When AgCu2TaSe4 (P-42m, #111) is calculated with r²SCAN+rVV10, the theoretical density is 6.28 g/cc, the decomposition energy (negative if stable) is 0 meV per atom and the energy of cohesion is 4.35 eV atom⁻¹.
When YRu2SiP (I4mm) is calculated with r²SCAN, the CIELAB lightness is 72, the colour parameter a* is -1, the color parameter b* is 6 and the CIELAB chroma C* is 6.